Computed values

Q: What does r2SCAN give for beta-Mn-type Mo3Al2C (remark: doubtful: a reported test of magnetic order or of stability may not show what is said of it)?
A: The maximum distance from Al to its first-shell neighbors is 2.911 Å.